HSE06 run on Al-doped CoSi₂/Si(001) interface, 7-fold model (Al on Si site), 1.69×10¹⁴ atoms/cm² (remark: another sort of site lies lower; an idealized interface; the same calculation in r2SCAN failed its lab check) finished: ΔSBH for electrons (doped − undoped) = 0.04 eV
r2SCAN run on fluorine interstitial at the TiSi(010)/Si(110) interface, 0.8×10¹⁴ atoms/cm² (remark: another sort of site lies lower; an idealized interface; this method failed its lab check) finished: ΔSBH for electrons (doped − undoped) = 0.05 eV
r2SCAN run on Ge in place of Si at the interface of C49-TiSi2(021) on Si(110), 1.19×10¹⁴ per cm² (remark: an idealized interface; this method failed its lab check) finished: ΔSBH for electrons (doped − undoped) = -0.01 eV
r2SCAN run on CoSi₂/Si(001) contact with a half-occupied Co interface layer and C dopant atoms on interfacial Si sites, 0.84×10¹⁴ atoms/cm² (remark: another sort of site lies lower; an idealized interface; this method failed its lab check) finished: ΔSBH for electrons (doped − undoped) = -0.02 eV
r2SCAN run on N substituting for Si at the MoSi₂(001)/Si(110) interface, 1.59×10¹⁴ atoms/cm² (remark: another sort of site lies lower; a lone dopant may differ; an idealized interface; this method failed its lab check) finished: ΔSBH for electrons (doped − undoped) = 0.05 eV
r2SCAN run on phosphorus replacing silicon at the interface of C54 TiSi₂(111) on Si(001), 0.56×10¹⁴ atoms/cm² (remark: an idealized interface; this method failed its lab check) finished: ΔSBH for electrons (doped − undoped) = -0.02 eV